compound & space group & case & theory & result \\
\hline
Zr$_4$RuCu & Cmmm & -0.5% biaxial strain in the (100) plane & PET-OMAD-S (machine-learned potential) & wavenumber of the lowest-lying optical phonon at the Brillouin zone centre (negative if imaginary) 86.62 cm⁻¹ \\
KLaSSe & R3m & - & r2SCAN meta-GGA & wavenumber of the lowest-lying optical phonon at the Brillouin zone centre (negative if imaginary) 93.92 cm⁻¹; average lattice thermal conductivity at room temperature 3.392 W/m-K; κ$_L$ perpendicular to c at room temperature 4.354 W/m-K; κ$_{ph}$ ∥ c at room temperature 1.466 W/m-K; average κ$_L$ at room temperature (isotopically pure) 3.429 W/m-K \\
MnNi$_5$ & P$\bar{6}$2m & - & PET-OMat-S (machine-learned potential) & wavenumber of the lowest-lying optical phonon at the Brillouin zone centre (negative if imaginary) 141.2 cm⁻¹ \\
YTeF & P$\bar{6}$m2 & - & r2SCAN meta-GGA & wavenumber of the lowest-lying optical phonon at the Brillouin zone centre (negative if imaginary) 135.8 cm⁻¹; κ$_{ph}$ ∥ c at room temperature 5.862 W/m-K \\
SnSi3 & R-3m & - & r2SCAN meta-GGA & wavenumber of the lowest-lying optical phonon at the Brillouin zone centre (negative if imaginary) 52.57 cm⁻¹ \\
In$_2$Br$_4$ICl & Cm & - & r²SCAN+D3(BJ) & wavenumber of the lowest-lying optical phonon at the Brillouin zone centre (negative if imaginary) 52.32 cm⁻¹ \\
NaPt$_2$S$_3$ & R$\bar{3}$m & - & GGA-PBEsol & wavenumber of the lowest-lying optical phonon at the Brillouin zone centre (negative if imaginary) 64.28 cm⁻¹ \\
manganese germanium nitride (MnGeN$_2$) & P6$_3$/mmc & on the lattice of CoGeN2 & GGA-PBEsol & wavenumber of the lowest-lying optical phonon at the Brillouin zone centre (negative if imaginary) 48.36 cm⁻¹ \\
Mo$_2$AlRh & I4/mmm & - & GGA-PBEsol & wavenumber of the lowest-lying optical phonon at the Brillouin zone centre (negative if imaginary) 148.0 cm⁻¹ \\
Sn$_2$HfSiO$_8$ & Cmmm & - & PET-MAD-S 1.6+D3(BJ) (machine-learned potential) & wavenumber of the lowest-lying optical phonon at the Brillouin zone centre (negative if imaginary) 85.37 cm⁻¹; average lattice thermal conductivity at room temperature 14.88 W/m-K; average κ$_L$ at room temperature (isotopically pure) 15.14 W/m-K \\
NbW$_2$C & Cmcm & - & PET-MAD-S 1.6 (machine-learned potential) & wavenumber of the lowest-lying optical phonon at the Brillouin zone centre (negative if imaginary) 83.61 cm⁻¹ \\
Ti$_5$TaAl$_2$C$_4$ & P3m1 & - & SevenNet-l3i5 (machine-learned potential) & wavenumber of the lowest-lying optical phonon at the Brillouin zone centre (negative if imaginary) 49.30 cm⁻¹ \\